First-principles data

Q: What does DFT-r2SCAN give for Zn3FeCr8S16 (R3m)?
A: The formation energy relative to the convex hull is 0.0 meV atom⁻¹, the cohesion energy is 4.05 eV atom⁻¹ and the calculated density is 3.94 g/cc.

Task: estimate the DFT-r2SCAN result for ScRuH3 (Cmc21).
Answer: formation energy relative to the convex hull 0.0 meV atom⁻¹, cohesion energy 3.98 eV atom⁻¹ and calculated density 5.71 g/cc